Simulation summary

When B2Ba3O9W in Cm, no. 8 is calculated with r²SCAN, the volume of the conventional unit cell is 428.1 Å³, the number of atoms in the cell is 30 and the volume per atom is 14.27 Å³.
We ran LDA on CsHSe in P21/m, no. 11 and found that its conventional cell volume is 177.8 Å³ and its number of formula units Z is 2.